Computed values

W2MoSe2S4 [P3m1] by r2SCAN+rVV10 shifted to the HSE06 gap -> calculated onset above band gap 0.90 eV, onset of direct absorption at 10 per μm 2.16 eV, direct absorption at 589 nm 8.7 per μm, efficiency of an ideal solar cell 0.5 μm thick by direct absorption 11.8 %
Ba3Zr2Se7 [I4/mmm] by r2SCAN+rVV10 shifted to the HSE06 gap -> calculated onset above band gap 0.42 eV, onset of direct absorption at 10 per μm 2.05 eV, direct absorption at 589 nm 11 per μm, efficiency of an ideal solar cell 0.5 μm thick by direct absorption 15.1 %
RbAu2As [Cmcm] by r2SCAN+rVV10 shifted to the HSE06 gap -> calculated onset above band gap 0.27 eV, onset of direct absorption at 10 per μm 2.05 eV, direct absorption at 589 nm 12 per μm, efficiency of an ideal solar cell 0.5 μm thick by direct absorption 23.1 %
RbPbSb [P6_3mc] by r2SCAN+rVV10 shifted to the HSE06 gap -> calculated onset above band gap 0.17 eV, onset of direct absorption at 10 per μm 1.48 eV, direct absorption at 589 nm 35 per μm, efficiency of an ideal solar cell 0.5 μm thick by direct absorption 17.9 %
CaFe4(PO4)4 [P-1] by r2SCAN+U shifted to the HSE06 gap -> calculated onset above band gap 0.54 eV, onset of direct absorption at 10 per μm 3.58 eV, direct absorption at 589 nm 0.42 per μm, efficiency of an ideal solar cell 0.5 μm thick by direct absorption 9.7 %
Ag2BiScS4 [P2/m] by r2SCAN shifted to the HSE06 gap -> calculated onset above band gap 0.92 eV, onset of direct absorption at 10 per μm 2.67 eV, direct absorption at 589 nm 0.00 per μm, efficiency of an ideal solar cell 0.5 μm thick by direct absorption 8.4 %
Tl2BiInBr6 [R3] by r2SCAN shifted to the HSE06 gap+SOC -> calculated onset above band gap 0.03 eV, onset of direct absorption at 10 per μm 2.14 eV, direct absorption at 589 nm 8.4 per μm, efficiency of an ideal solar cell 0.5 μm thick by direct absorption 28.0 %
Ca3AlSb3 [Cmce] by r2SCAN+rVV10 shifted to the HSE06 gap -> calculated onset above band gap 0.60 eV, onset of direct absorption at 10 per μm 1.99 eV, direct absorption at 589 nm 13 per μm, efficiency of an ideal solar cell 0.5 μm thick by direct absorption 18.9 %
SrCaAsCl [R3m] by r2SCAN+rVV10 shifted to the HSE06 gap -> calculated onset above band gap 0.13 eV, onset of direct absorption at 10 per μm 2.52 eV, direct absorption at 589 nm 0.00 per μm, efficiency of an ideal solar cell 0.5 μm thick by direct absorption 18.3 %
Cs4NpF10 [I4/m] by r2SCAN shifted to the HSE06 gap -> calculated onset above band gap 0.00 eV, onset of direct absorption at 10 per μm 1.78 eV, direct absorption at 589 nm 0.00 per μm, efficiency of an ideal solar cell 0.5 μm thick by direct absorption 16.0 %
RbAgZrTe3 [P21/m] by r2SCAN+rVV10 shifted to the HSE06 gap -> calculated onset above band gap 0.28 eV, onset of direct absorption at 10 per μm 2.07 eV, direct absorption at 589 nm 11 per μm, efficiency of an ideal solar cell 0.5 μm thick by direct absorption 17.0 %
Li3PaBr8 [R-3m] by r2SCAN+rVV10 shifted to the HSE06 gap -> calculated onset above band gap 0.05 eV, onset of direct absorption at 10 per μm 2.97 eV, direct absorption at 589 nm 0.00 per μm, efficiency of an ideal solar cell 0.5 μm thick by direct absorption 9.0 %
K2OsBr6 [C2/m] by r2SCAN+rVV10 shifted to the HSE06 gap -> calculated onset above band gap 1.10 eV, onset of direct absorption at 10 per μm 2.56 eV, direct absorption at 589 nm 0.51 per μm, efficiency of an ideal solar cell 0.5 μm thick by direct absorption 12.0 %
Ba2RhF8 [C2/m] by r2SCAN shifted to the HSE06 gap -> calculated onset above band gap 0.02 eV, onset of direct absorption at 10 per μm 4.94 eV, direct absorption at 589 nm 0.00 per μm, efficiency of an ideal solar cell 0.5 μm thick by direct absorption 2.7 %
CuCo(PO4)2 [P2_1/m] by r2SCAN+U shifted to the HSE06 gap -> calculated onset above band gap 0.00 eV, onset of direct absorption at 10 per μm 1.81 eV, direct absorption at 589 nm 8.7 per μm, efficiency of an ideal solar cell 0.5 μm thick by direct absorption 33.5 %
Tl3YNp2Te6 [C2/m] by r2SCAN+rVV10 shifted to the HSE06 gap -> calculated onset above band gap 1.05 eV, onset of direct absorption at 10 per μm 2.13 eV, efficiency of an ideal solar cell 0.5 μm thick by direct absorption 8.7 %
TlInNpCl6 [P42nm] by r2SCAN+rVV10 shifted to the HSE06 gap -> calculated onset above band gap 0.06 eV, onset of direct absorption at 10 per μm 2.61 eV, direct absorption at 589 nm 0.00 per μm, efficiency of an ideal solar cell 0.5 μm thick by direct absorption 16.3 %
Cs2SrPaSe4 [P2/m] by r2SCAN+rVV10 shifted to the HSE06 gap -> calculated onset above band gap 0.31 eV, onset of direct absorption at 10 per μm 4.32 eV, direct absorption at 589 nm 0.00 per μm, efficiency of an ideal solar cell 0.5 μm thick by direct absorption 8.3 %
Li4CuAt5 [R3m] by r2SCAN shifted to the HSE06 gap+SOC -> calculated onset above band gap 0.02 eV, onset of direct absorption at 10 per μm 4.20 eV, direct absorption at 589 nm 1.3 per μm, efficiency of an ideal solar cell 0.5 μm thick by direct absorption 20.1 %
Rb3CeNp2S6 [C2/m] by r2SCAN+rVV10 shifted to the HSE06 gap -> calculated onset above band gap 0.25 eV, onset of direct absorption at 10 per μm 2.32 eV, direct absorption at 589 nm 3.5 per μm, efficiency of an ideal solar cell 0.5 μm thick by direct absorption 21.8 %
YVNi2Sn2 [Pmn2_1] by r2SCAN shifted to the HSE06 gap -> calculated onset above band gap 0.37 eV, onset of direct absorption at 10 per μm 1.11 eV, direct absorption at 589 nm 62 per μm, efficiency of an ideal solar cell 0.5 μm thick by direct absorption 13.2 %
C12H10Br2CdN4S2 [C2/c] by r2SCAN+rVV10 shifted to the HSE06 gap -> calculated onset above band gap 0.07 eV, onset of direct absorption at 10 per μm 4.27 eV, direct absorption at 589 nm 0.00 per μm, efficiency of an ideal solar cell 0.5 μm thick by direct absorption 14.3 %
Rb2K2PdO4 [C2/m] by r2SCAN shifted to the HSE06 gap -> calculated onset above band gap 0.08 eV, onset of direct absorption at 10 per μm 1.64 eV, direct absorption at 589 nm 1.5 per μm, efficiency of an ideal solar cell 0.5 μm thick by direct absorption 28.6 %
CsNaHfSe3 [Cmcm] by r2SCAN+rVV10 shifted to the HSE06 gap -> calculated onset above band gap 0.24 eV, onset of direct absorption at 10 per μm 2.88 eV, direct absorption at 589 nm 0.00 per μm, efficiency of an ideal solar cell 0.5 μm thick by direct absorption 8.4 %
SnGeSe4 [P-42c] by r2SCAN+rVV10 shifted to the HSE06 gap -> calculated onset above band gap 0.28 eV, onset of direct absorption at 10 per μm 2.82 eV, direct absorption at 589 nm 3.7 per μm, efficiency of an ideal solar cell 0.5 μm thick by direct absorption 26.5 %
Lu3RuO7 [Amm2] by r2SCAN shifted to the HSE06 gap -> calculated onset above band gap 0.06 eV, onset of direct absorption at 10 per μm 2.94 eV, direct absorption at 589 nm 0.00 per μm, efficiency of an ideal solar cell 0.5 μm thick by direct absorption 12.5 %
indium manganite [P6_3/mmc] by r2SCAN+U shifted to the HSE06 gap -> calculated onset above band gap 0.25 eV, onset of direct absorption at 10 per μm 2.48 eV, direct absorption at 589 nm 0.00 per μm, efficiency of an ideal solar cell 0.5 μm thick by direct absorption 14.8 %
roterbärite (BiCuPdSe3) by r2SCAN shifted to the HSE06 gap -> calculated onset above band gap 0.22 eV, onset of direct absorption at 10 per μm 1.36 eV, direct absorption at 589 nm 55 per μm, efficiency of an ideal solar cell 0.5 μm thick by direct absorption 26.1 %
Rb2RhBr2F4 [I4/mmm] by r2SCAN shifted to the HSE06 gap -> calculated onset above band gap 1.86 eV, onset of direct absorption at 10 per μm 3.87 eV, direct absorption at 589 nm 0.50 per μm, efficiency of an ideal solar cell 0.5 μm thick by direct absorption 6.0 %